First-principles data

GdCuGe (P-6m2), element: H; r²SCAN; calculated electronic band gap with the voids filled by H atoms 0.00 eV